Simulation summary

According to r2SCAN + SOC, Co3SnB (No. 221) has an orbital moments (spins along a, Co) of 0.018 μB.

According to r2SCAN + SOC, CsGeVI6 (No. 5) has an orbital moments (spins along [1 0 0.05], V) of -0.068 μB.

At the r2SCAN + SOC level, Hf4MnCu (No. 123) shows an orbital moments (spins along c, Mn) of -0.067 μB and an orbital moments (spins along a, Mn) of -0.038 μB.

According to r2SCAN + SOC, TiV2O4 (No. 227) has an orbital moments (spins along a, V) of -0.025 μB and an orbital moments (spins along b, V) of -0.026 μB.

According to r2SCAN + SOC, La2Co2Cu (No. 71) has an orbital moments (spins along a, Co) of 0.071 μB.

According to r2SCAN + SOC, Ni2Rh7 (No. 162) has an orbital moments (spins along c, Ni) of 0.060 μB and an orbital moments (spins along [1 −1 0], Ni) of 0.053 μB.

At the r2SCAN + SOC level, Ti2Co2Pd (P4/mbm) shows an orbital moments (spins along c, Ti) of 0.003 μB, an orbital moments (spins along a, Ti) of -0.001 μB and an orbital moments (spins along a, Co) of 0.037 μB.

According to r2SCAN + SOC, FePd2Cu2 (No. 12) has an orbital moments (spins along b, Cu) of 0.003 μB.

At the r2SCAN + SOC level, ScMnFeSi2 (No. 119) shows an orbital moments (spins along c, Sc) of -0.002 μB.

At the r2SCAN + SOC level, Ti4Ta2In (C2/m) shows an orbital moments (spins along [−0.08 0 1], In) of -0.004 μB.

According to r2SCAN + SOC, Mg2Co3Sn (R-3m) has an orbital moments (spins along c, Co) of 0.086 μB and an orbital moments (spins along a, Co) of 0.069 μB.

According to r2SCAN + SOC, NbMnIr2 (No. 123) has an orbital moments (spins along c, Mn) of 0.056 μB.

According to r2SCAN + SOC, Sc3MnB7 (No. 63) has an orbital moments (spins along b, Mn) of -0.005 μB.

According to r2SCAN + SOC, Hf3Fe2In3 (No. 189) has an orbital moments (spins along c, Fe) of 0.064 μB and an orbital moments (spins along a, Fe) of 0.082 μB.

According to r2SCAN + SOC, LaCr4N4 (No. 87) has an orbital moments (spins along a, Cr) of -0.017 μB.

At the r2SCAN + SOC level, Sr2TaVO6 (I4/m) shows an orbital moments (spins along c, V) of 0.000 μB.

At the r2SCAN + SOC level, Nb3Fe8Pt (R3m) shows an orbital moments (spins along c, Pt) of 0.085 μB and an orbital moments (spins along a, Pt) of 0.099 μB.

According to r2SCAN + SOC, Ni4AuGa (No. 12) has an orbital moments (spins along b, Au) of 0.016 μB.

At the r2SCAN + SOC level, TaMn2Ga5 (No. 139) shows an orbital moments (spins along c, Ta) of -0.007 μB.

According to r2SCAN + SOC, Ti2VNi9 (No. 123) has an orbital moments (spins along c, V) of -0.018 μB and an orbital moments (spins along a, V) of -0.014 μB.

According to r2SCAN + SOC, CrMn2Co (No. 123) has an orbital moments (spins along c, Co) of 0.046 μB and an orbital moments (spins along a, Co) of 0.046 μB.

At the r2SCAN + SOC level, TiNi14Cu (No. 123) shows an orbital moments (spins along c, Ti) of -0.005 μB and an orbital moments (spins along a, Ti) of -0.008 μB.

According to r2SCAN + SOC, Y2VCo16 (R3m) has an orbital moments (spins along c, V) of -0.008 μB and an orbital moments (spins along a, V) of -0.033 μB.

At the r2SCAN + SOC level, Li2CrO2 (No. 71) shows an orbital moments (spins along b, Cr) of -0.025 μB.

At the r2SCAN + SOC level, Fr2VAs2 (Ibam) shows an orbital moments (spins along c, V) of -0.045 μB.

According to r2SCAN + SOC, Ti5VAu2 (No. 115) has an orbital moments (spins along b, V) of -0.018 μB, an orbital moments (spins along a, V) of -0.019 μB and an orbital moments (spins along a, Au) of 0.005 μB.

According to r2SCAN + SOC, YCo2As2 (No. 129) has an orbital moments (spins along c, Y) of -0.002 μB.

According to r2SCAN + SOC, Ti2TaPt9 (No. 123) has an orbital moments (spins along c, Ti) of 0.006 μB, an orbital moments (spins along c, Ta) of -0.013 μB and an orbital moments (spins along a, Ti) of 0.011 μB.

According to r2SCAN + SOC, VMnFe6 (No. 200) has an orbital moments (spins along a, V) of -0.028 μB and an orbital moments (spins along a, Fe) of 0.040 μB.

At the r2SCAN + SOC level, Sc5Co2PdIn2 (P4/mbm) shows an orbital moments (spins along a, Co) of 0.032 μB.

According to r2SCAN + SOC, FeIr2Zn (No. 12) has an orbital moments (spins along b, Fe) of 0.086 μB.

According to r2SCAN + SOC, Cu2Cr3AsS8 (No. 166) has an orbital moments (spins along c, Cu) of 0.011 μB and an orbital moments (spins along a, Cu) of 0.010 μB.